| compound | space group | case | functional | remark | result | experiment |
|---|---|---|---|---|---|---|
| CI3F | Pnma, #62 | - | rVV10 | - | lowest optical phonon frequency at Γ (imaginary shown as negative) 16.12 cm⁻¹ | - |
| HfZrMoTiO8 | P222, #16 | +0.8% axial strain in the [010] direction | mTASK | - | net spin moment 0.17 μB per atom | - |
| Y2Ti2GeSi | P4mm, #99 | - | PET-OMat-S (machine-learned potential) | - | C44 48.76 GPa; isotropic Poisson ratio (VRH) 0.264; polycrystalline longitudinal elastic wave velocity v_l 5.397 km/s; v_t (polycrystal) 3.056 km/s; Debye characteristic temperature from elastic data 367.7 K | - |
| HfTiSi | I4/mmm, #139 | - | DFT (LDA) | - | electronic density of states near the Fermi level (within about 0.2 eV) 0.884 states/eV per atom | - |
| Co5Pd3 | P3m1 | (11-20) surface, 5.2 Å film | HISS | doubtful: it includes the strain energy of another functional's geometry | specific surface energy 1.47 J/m² | - |
| FrAuSiS3 | C2/m, #12 | at a temperature of 600 K | r2SCAN+rVV10 | - | κ_lat 0.42 W m⁻¹ K⁻¹; lattice thermal conductivity κ_pure of isotopically pure material 0.42 W m⁻¹ K⁻¹; lattice thermal conductivity of a polycrystal with 100 nm grains 0.39 W m⁻¹ K⁻¹; lattice thermal diffusivity α_L 0.30 mm²/s; heat capacity at constant volume (C_v) 1.40 MJ/(m³ K); anharmonic linewidth/frequency (heat-capacity-weighted, %) 6.3 | - |
| InAl4P3As2 | R3m, #160 | under 1.5 GPa | DFT-r2SCAN | - | lowest optical phonon frequency at Γ (imaginary shown as negative) 49.72 cm⁻¹; relative permittivity ε_r (electronic contribution, averaged over directions) 8.032; mean long-wavelength refractive index 2.834; birefringence Δn (n_e − n_o) 0.022 | - |
| Sr2PbO4-type Mn2GeO4 | - | - | r2SCAN+U | - | mass density 5.66 g/cm3; E_hull (compound itself excluded from the hull) 17 meV per atom | density = 5.69 g/cm³ (δ, Sr2PbO4 type, powder, X-ray density) |